r2SCAN shifted to the HSE06 gap predicts that tetragonal Ag$_{2}$TeF$_{6}$ (space group P4$_{2}$/mnm) has a refractive index at long wavelengths of 1.74, an electronic permittivity of 3.01, a refractive index at 589 nm of 1.78, a birefringence at long wavelengths of 0.028, a birefringence at 589 nm of 0.027 and a Abbe number of 20.

r2SCAN+U shifted to the HSE06 gap gives tetragonal CeBiO$_{2}$Cl$_{2}$ (space group P4mm) a refractive index at long wavelengths of 2.12, an electronic permittivity of 4.49, a refractive index at 589 nm of 2.17, a birefringence at long wavelengths of 0.075, a birefringence at 589 nm of 0.081 and an onset of direct absorption at 1 per μm of 4.61 eV.

r2SCAN+rVV10 shifted to the HSE06 gap gives Cs3K2P4 (space group C2/m) a refractive index at long wavelengths of 2.75, an electronic permittivity of 7.56, a refractive index at 589 nm of 2.46, a birefringence at long wavelengths of 0.746, a birefringence at 589 nm of 0.458 and an onset of direct absorption at 1 per μm of 0.89 eV.

r2SCAN+rVV10 shifted to the HSE06 gap gives orthorhombic BiAsS$_{3}$ (space group Pnma) a refractive index at long wavelengths of 3.61, an electronic permittivity of 13.0, a refractive index at 589 nm of 4.48, a birefringence at long wavelengths of 0.444, a birefringence at 589 nm of 0.767 and an onset of direct absorption at 1 per μm of 1.64 eV.

r2SCAN shifted to the HSE06 gap predicts that orthorhombic RbCuH$_{2}$ (space group Fddd) has a refractive index at long wavelengths of 1.96, an electronic permittivity of 3.84, a refractive index at 589 nm of 2.11, a birefringence at long wavelengths of 0.292, a birefringence at 589 nm of 0.476 and an onset of direct absorption at 1 per μm of 2.53 eV.

r2SCAN shifted to the HSE06 gap predicts that rhombohedral ZnO (space group R3m) has a refractive index at long wavelengths of 1.95, an electronic permittivity of 3.81, a refractive index at 589 nm of 2.07, a birefringence at long wavelengths of 0.005, a birefringence at 589 nm of 0.001 and an onset of direct absorption at 1 per μm of 2.47 eV. Measurements on ZnO (hexagonal, P63mc) find a size of the birefringence of 0.016 (at 589 nm). Measurements on ZnO (wurtzite, P63mc) find an electronic permittivity of 3.75. Measurements on ZnO (zincite, P63mc) find a refractive index of 2.013 (at 589 nm).

r2SCAN shifted to the HSE06 gap with spin–orbit coupling gives triclinic C$_{12}$H$_{14}$Cl$_{4}$N$_{2}$O$_{2}$U (space group P-1) a refractive index at long wavelengths of 1.73, an electronic permittivity of 2.99, a refractive index at 589 nm of 1.76, a birefringence at long wavelengths of 0.217, a birefringence at 589 nm of 0.240 and a Abbe number of 32.

r2SCAN+rVV10 shifted to the HSE06 gap gives Cs2CaMgBi2 (space group P-4m2) a refractive index at long wavelengths of 2.79, an electronic permittivity of 7.76, a refractive index at 589 nm of 3.48, a birefringence at long wavelengths of 0.065, a birefringence at 589 nm of 0.181 and an onset of direct absorption at 1 per μm of 1.40 eV.

r2SCAN shifted to the HSE06 gap gives trigonal K$_{3}$CaPu$_{2}$O$_{9}$ (space group P-3m1) a refractive index at long wavelengths of 2.13, an electronic permittivity of 4.52, a refractive index at 589 nm of 2.26, a birefringence at long wavelengths of 0.029, a birefringence at 589 nm of 0.052 and an onset of direct absorption at 1 per μm of 2.51 eV.

r2SCAN+rVV10 shifted to the HSE06 gap predicts that orthorhombic YMgInTe$_{3}$ (space group Cmcm) has a refractive index at long wavelengths of 2.97, an electronic permittivity of 8.82, a refractive index at 589 nm of 3.49, a birefringence at long wavelengths of 0.093, a birefringence at 589 nm of 0.145 and an onset of direct absorption at 1 per μm of 2.34 eV.

r2SCAN+rVV10 shifted to the HSE06 gap predicts that rhombohedral SrTcCl$_{6}$ (space group R-3) has a refractive index at long wavelengths of 1.97, an electronic permittivity of 3.87, a refractive index at 589 nm of 2.05, a birefringence at long wavelengths of 0.004, a birefringence at 589 nm of 0.007 and a Abbe number of 14.

r2SCAN+rVV10 shifted to the HSE06 gap gives hexagonal SrAgSb (space group P6$_{3}$/mmc) a refractive index at long wavelengths of 3.49, an electronic permittivity of 12.2, a refractive index at 589 nm of 4.45, a birefringence at long wavelengths of 0.534, a birefringence at 589 nm of 0.231 and an onset of direct absorption at 1 per μm of 1.02 eV.

r2SCAN+U shifted to the HSE06 gap gives WCoZn2O6 (space group R3) a refractive index at long wavelengths of 2.24, an electronic permittivity of 5.03, a refractive index at 589 nm of 2.34, a birefringence at long wavelengths of 0.044, a birefringence at 589 nm of 0.052 and a Abbe number of 16.

r2SCAN+U shifted to the HSE06 gap gives trigonal YNiPuO$_{6}$ (space group P-31c) a refractive index at long wavelengths of 2.32, an electronic permittivity of 5.37, a refractive index at 589 nm of 2.50, a birefringence at long wavelengths of 0.135, a birefringence at 589 nm of 0.185 and an onset of direct absorption at 1 per μm of 2.74 eV.

r2SCAN shifted to the HSE06 gap predicts that LiBeF3 (space group C2/c) has a refractive index at long wavelengths of 1.37, an electronic permittivity of 1.87, a refractive index at 589 nm of 1.37, a birefringence at long wavelengths of 0.004, a birefringence at 589 nm of 0.004 and a Abbe number of 150. Experimentally, LiBeF3 (phase not stated) has a refractive index of 1.35.

r2SCAN shifted to the HSE06 gap with spin–orbit coupling predicts that tetragonal AuCl (space group I4$_{1}$/amd) has a refractive index at long wavelengths of 2.39, an electronic permittivity of 5.71, a refractive index at 589 nm of 2.60, a birefringence at long wavelengths of 0.093, a birefringence at 589 nm of 0.140 and an onset of direct absorption at 1 per μm of 1.88 eV.

r2SCAN shifted to the HSE06 gap predicts that KCoTiS3 (space group P21/m) has a refractive index at long wavelengths of 3.13, an electronic permittivity of 9.81, a refractive index at 589 nm of 2.89, a birefringence at long wavelengths of 1.188, a birefringence at 589 nm of 0.747 and an onset of direct absorption at 1 per μm of 1.00 eV.

r2SCAN shifted to the HSE06 gap gives rhombohedral Rh$_{2}$Sn$_{3}$S$_{3}$ (space group R-3) a refractive index at long wavelengths of 3.67, an electronic permittivity of 13.5, a refractive index at 589 nm of 4.68, a birefringence at long wavelengths of 0.002, a birefringence at 589 nm of 0.062 and an onset of direct absorption at 1 per μm of 1.13 eV.

r2SCAN shifted to the HSE06 gap gives orthorhombic Rb$_{2}$LiNd(BO$_{3}$)$_{2}$ (space group Pbcm) a refractive index at long wavelengths of 1.66, an electronic permittivity of 2.76, a refractive index at 589 nm of 1.68, a birefringence at long wavelengths of 0.021, a birefringence at 589 nm of 0.022 and a Abbe number of 58.

r2SCAN shifted to the HSE06 gap predicts that orthorhombic BaMoO$_{4}$ (space group Pnma) has a refractive index at long wavelengths of 1.92, an electronic permittivity of 3.67, a refractive index at 589 nm of 1.95, a birefringence at long wavelengths of 0.022, a birefringence at 589 nm of 0.024 and a Abbe number of 35.

r2SCAN shifted to the HSE06 gap gives orthorhombic CdVO$_{3}$Cl (space group Pnma) a refractive index at long wavelengths of 2.00, an electronic permittivity of 4.02, a refractive index at 589 nm of 2.07, a birefringence at long wavelengths of 0.095, a birefringence at 589 nm of 0.099 and a Abbe number of 22.

r2SCAN+rVV10 shifted to the HSE06 gap predicts that tetragonal AgGaGeSe$_{4}$ (space group I-4) has a refractive index at long wavelengths of 2.67, an electronic permittivity of 7.14, a refractive index at 589 nm of 2.99, a birefringence at long wavelengths of 0.057, a birefringence at 589 nm of 0.055 and an onset of direct absorption at 1 per μm of 2.32 eV.

r2SCAN+U shifted to the HSE06 gap gives Ca2YMoO6 (space group C2/m) a refractive index at long wavelengths of 2.15, an electronic permittivity of 4.60, a refractive index at 589 nm of 2.25, a birefringence at long wavelengths of 0.093, a birefringence at 589 nm of 0.112 and an onset of direct absorption at 1 per μm of 2.75 eV.

r2SCAN shifted to the HSE06 gap predicts that EuBe2(BO3)2 (space group Fddd) has a refractive index at long wavelengths of 1.67, an electronic permittivity of 2.77, a refractive index at 589 nm of 1.68, a birefringence at long wavelengths of 0.050, a birefringence at 589 nm of 0.050 and a Abbe number of 51.